compound & space group & case & functional & remark & result \\
\hline
Rb₃TlNp₃S₈ & R3̄m, No. 166 & - & r²SCAN+rVV10 shifted to the HSE06 gap & - & calculated absorption threshold measured from the band-gap energy 0.07 eV; threshold energy for direct absorption of 10 per micrometer 1.42 eV; coefficient of direct absorption for 589 nm light 19 per μm; ideal solar cell efficiency for a 0.5 μm thick absorber with direct absorption only 25.1 % \\
Si₇Se₂ & I4̄m2, No. 119 & (001) surface plane & r²SCAN+rVV10 & - & surface formation energy 0.14 J/m2 \\
Ca₆PdO₈ & Fm3̄m, No. 225 & - & r2SCAN meta-GGA & - & band center of the strongest IR absorption 344 1/cm; integrated molar absorption coefficient of the strongest IR band 4596 km/mol; infrared intensity sum 9014 km/mol; highest infrared-active longitudinal optical mode frequency 576 1/cm \\
La₂MgCoSb & P4/mmm, No. 123 & - & r²SCAN+rVV10 & - & V_zz at the La nucleus 19.4 ×10²¹ V/m²; lanthanum electric field gradient (EFG) asymmetry parameter 0.76; magnitude of e²qQ/h at the La site 96.7 MHz; max. NQR freq. (La) 19.5 MHz; V_zz at the Mg nucleus -5.09 ×10²¹ V/m²; magnesium electric field gradient (EFG) asymmetry parameter 0.00 \\
Ni₃Ir₇ & C2/m, No. 12 & - & r2SCAN meta-GGA & - & log-log slope of magnetic moment versus volume 2.49; bulk modulus of elasticity 311 GPa \\
SrMg2Ag4 & I4/mmm & - & DFT (PBEsol) & - & frequency of the lowest Γ-point optical mode (negative values denote imaginary frequencies) 66.81 1/cm; phonon contribution to the basal-plane electrical resistivity at room temperature 10.01 μΩ-cm; ρ_ph(300 K) along c 10.49 μΩ-cm; λ_ep 0.264; electron mean free path at room temperature 15.34 nm \\
Li₄Mn₃Cr(PO₄)₄ & Pm, No. 6 & - & r²SCAN+U & - & calculated bandgap 1.90 eV \\
TmMn2 & P63/mmc & (10-11) surface, ending in Tm over Tm and 2 Mn & r2SCAN meta-GGA & - & vacuum work function 2.75 eV \\
Au₅CuBi & P4/mmm, No. 123 & silver at the copper position (AgCu), 1 in 4 & vdW-DF2 & doubtful: it includes the strain energy of another functional's geometry & ΔE_sub -0.11 eV \\
La₄PTe₃ & I4/mmm, No. 139 & - & r²SCAN+rVV10 & - & B_0 63 GPa \\
SrPt₂O₄ & P1̄, No. 2 & - & HSE06 hybrid DFT & - & maximum absolute site-projected moment within Pt spheres 0.42 Bohr magnetons; maximum absolute site-projected moment within O spheres 0.14 Bohr magnetons \\
AuInCr₄S₈ & F4̄3m, No. 216 & at 600 K & r2SCAN meta-GGA & - & median heat-carrier MFP 4.6 nm; median group velocity of heat-carrying phonons 2.1 km s⁻¹; median τ of heat-carrying phonons 2.7 ps \\
FeNO₄ & C2, No. 5 & - & LC-ωPBE & - & calculated bandgap 9.05 eV \\
Cu₂NiS₃ & Imm2, No. 44 & - & r2SCAN meta-GGA & - & DOS at the Fermi level 0.69 per eV per atom \\
Cu₂HfTe₂Se & C2/m, No. 12 & - & r2SCAN meta-GGA & - & V_zz at the Hf nucleus -11.8 ×10²¹ V/m²; hafnium electric field gradient (EFG) asymmetry parameter 0.26; magnitude of e²qQ/h at the Hf site 962 MHz; max. NQR freq. (Hf) 205 MHz; V_zz at the Se nucleus -11.1 ×10²¹ V/m²; selenium electric field gradient (EFG) asymmetry parameter 0.57 \\
Ta2NiIr & I4/mmm & - & r2SCAN meta-GGA & - & optical absorption per unit volume of a small spherical particle in water between 400 and 700 nm 12 μm²/μm³; optical absorption per unit volume of a small spherical particle in water between 700 and 1350 nm 4.3 μm²/μm³ \\
MoMnNi₆ & P4/mmm, No. 123 & - & r2SCAN meta-GGA & - & ρλ along the worst axis 107 ×10⁻¹⁶ Ω m² \\
alpha-SrAl₂O₄ & - & - & r2SCAN meta-GGA & - & C44 53.1 GPa; C55 60.3 GPa; C66 42.3 GPa; C15 7.8 GPa; C25 -5.0 GPa; C35 -0.4 GPa \\
Sc₂SbS & P6̄m2, No. 187 & - & DFT (PBEsol) & - & Debye temperature derived from elastic moduli 375.3 K \\
Sc₆RhCu₅ & Cmmm, No. 65 & - & r2SCAN meta-GGA & - & mean atomic volume 16.9 A^3/atom \\
K₃Ce₂EuO₆ & C2/m, No. 12 & - & r²SCAN+U & - & K 3p orbital occupancy per atom 5.9; occupied K 3p band center relative to the Fermi level -14.94 eV; Ce 5d orbital occupancy per atom 1.3; occupied Ce 5d band center relative to the Fermi level -4.19 eV; Ce 4f orbital occupancy per atom 1.1; occupied Ce 4f band center relative to the Fermi level -0.93 eV \\
Ce₃AmZr₄O₁₄ & R3̄m, No. 166 & - & r²SCAN+U & - & calculated E_g^dir 0.23 eV; calculated fundamental gap including spin–orbit effects 0.29 eV \\
LTT Pr₂NiO₄ & - & - & r²SCAN+U & 4f levels left out & E_above_hull 10 meV atom⁻¹; crystal density 7.17 g/cm³; non-4f contribution to the total magnetic moment 0.00 μB per formula unit \\
CsGeBr₃ & P4/mmm, No. 123 & - & DFT (PBEsol) & - & mean atomic volume 33.0 A^3/atom \\